DFT results

Within r2SCAN meta-GGA, Sc₅YN₆ (P3̄m1) is found to have a cell volume V (12 atoms) of 143.8 Å³. BaFe2S4 (I4/m) was studied in PET-OMat-S (machine-learned potential), where its cell volume V (14 atoms) equals 304.8 Å³. Within r2SCANh, CuMg₂₃Cd₇GaO₃₂ (Cm) is found to have a cell volume V (Z = 2) of 1613 Å³. Within PET-OMat-S (machine-learned potential), RbCo₂Se₂ (I4/mmm) is found to have a cell volume V of 212.5 Å³ and a number of formula units Z of 2. AuCd (R3̄m) was studied in GGA-PBEsol, where its cell volume V (hexagonal axes, Z = 3) equals 109.0 Å³ and its volume per atom equals 18.17 Å³. Within DFT-LDA, NiIrCl₆ (C2) is found to have a cell volume V (16 atoms) of 318.3 Å³ and a volume per atom of 19.89 Å³. Cu₄Co₃IrTe₈ (R3̄m) was studied in SevenNet-l3i5 (machine-learned potential), where its cell volume V (hexagonal axes, Z = 3) equals 1164 Å³. Within r2SCAN meta-GGA, TlBa₆In₂Ta₃O₁₈ (I4/m) is found to have a cell volume V of 871.8 Å³, a number of atoms in the cell of 60 and a volume per atom of 14.53 Å³. Within HSE12s, Ca₂Os₂Ge₂C (C2/m) is found to have a cell volume V of 252.5 Å³ and a number of formula units Z of 2. Within PW91, MgZnO₂ (C2) is found to have a cell volume V of 295.9 Å³ and a number of formula units Z of 6. Bi₃NiO₆ (P6₃/mcm) was studied in r2SCAN+U+rVV10, where its cell volume V (Z = 2) equals 320.8 Å³. Within DFT-LDA, AlB₃N₂As₂ (P6̄m2) is found to have a cell volume V of 112.7 Å³, a number of atoms in the cell of 8 and a volume per atom of 14.09 Å³.